| Crystal | Symmetry | Case | Method | Remark | Result |
|---|---|---|---|---|---|
| ferroelectric orthorhombic hafnium oxide | - | Y_Hf–Ta_Hf | r2SCAN meta-GGA | - | donor level (1+/0) above E_v -0.12 eV; acceptor level (0/1-) above E_v 4.10 eV |
| CaB4O7 | Pmn21 | Dy on Ca's site | HSE06 hybrid DFT | 4f levels left out | transition level (1+/1-) above E_v 6.11 eV; transition level (1+/1-) below E_c 2.48 eV; double acceptor level (1-/2-) above E_v 7.60 eV; double acceptor level (1-/2-) below E_c 0.99 eV |
| LN-type zinc metatitanate | - | point defect N_O | HSE06 hybrid DFT | - | triple donor level (3+/2+) above E_v 1.50 eV; triple donor level (3+/2+) below E_c 3.07 eV |
| rhodium diantimonide (RhSb₂) | P2₁/c | point defect Va_Sb, on the 4e position, fractional coordinates 0.35, 0.64, 0.13 | r²SCAN with HSE06 band edges | further charges may be stable | acceptor level (0/1-) above E_v 0.01 eV; acceptor level (0/1-) below E_c 0.10 eV |
| CaGe4O9 | C2 | N on O's site, site 2a at 0 0.23 0 | r²SCAN with HSE06 band edges | - | acceptor level (0/1-) above E_v 2.50 eV; acceptor level (0/1-) below E_c 2.66 eV |
| θ-Al2O3 | C2/m | Al vacancy | r2SCAN meta-GGA | v_Al(-3) may not be converged | triple acceptor level (2-/3-) above E_v 1.58 eV |
| Y2Si2O7 | P21/m | F on O's site, site 4f at 0.33 0.08 0.59 | r²SCAN with HSE06 band edges | further charges may be stable | transition level (1+/1-) above E_v 5.10 eV; transition level (1+/1-) below E_c 1.97 eV |
| TaLi₅O₅ | C2/m | point defect Ta_Li, 4i position, fractional coordinates 0.29, 0, 0.15 | r²SCAN with HSE06 band edges | further charges may be stable | transition level (4+/3+) above E_v 3.23 eV; transition level (4+/3+) below E_c 2.14 eV; triple donor level (3+/2+) above E_v 4.05 eV; triple donor level (3+/2+) below E_c 1.32 eV |
| InMg₂CuS₄ | I-42m | point defect Sn_In | r²SCAN with HSE06 band edges | - | donor level (1+/0) above E_v 1.65 eV; donor level (1+/0) below E_c 0.75 eV; acceptor level (0/1-) above E_v 2.05 eV; acceptor level (0/1-) below E_c 0.35 eV |
| ternary skutterudite Ge₃Ir₂S₃ | R-3 | point defect P_S, 18f (0.05, 0.6, 0.1) | HSE06 hybrid DFT | - | acceptor level (0/1-) above E_v 0.01 eV; acceptor level (0/1-) below E_c 1.58 eV |
| ordered CdTe₀.₇₅Se₀.₂₅ | P-43m | vanadium-on-cadmium substitution | r²SCAN+rVV10 with HSE06 band edges | - | donor level (1+/0) above E_v 0.80 eV; donor level (1+/0) below E_c 0.64 eV |
| SrSc2F8 | C2/m | Sc vacancy | HSE06 hybrid DFT | - | double acceptor level (1-/2-) above E_v 1.93 eV; double acceptor level (1-/2-) below E_c 6.18 eV; triple acceptor level (2-/3-) above E_v 2.13 eV; triple acceptor level (2-/3-) below E_c 5.98 eV |